Simulation summary

Q: What does DFT-PBEsol give for orthorhombic cesium mercury thallium selenide (CsHg2TlSe4) (I222)?
A: The cell volume (16 atoms) is 535.7 Å³.